r²SCAN run on ErNiGa4 (Cmcm, orthorhombic) finished: gallium 4p occupation number per atom = 2.1, gallium 4p band centre (filled states only, Fermi level at zero) = -3.89 eV
r²SCAN+rVV10 run on PtTe2 (P63mc, hexagonal) finished: platinum 5d occupation number per atom = 8.7, platinum 5d band centre (filled states only, Fermi level at zero) = -4.47 eV, tellurium 5s occupation number per atom = 1.9, tellurium 5s band centre (filled states only, Fermi level at zero) = -12.07 eV, tellurium 5p occupation number per atom = 4.1, tellurium 5p band centre (filled states only, Fermi level at zero) = -3.83 eV